An As_Se center in orthorhombic Bi₄O₄Se₃ (space group Amm2) was studied in the study of a defect (r2SCAN, against HSE06's band edges), where its defect's formation energy in mid-gap on its cheapest site, under the growth that favours it equals 2.25 eV.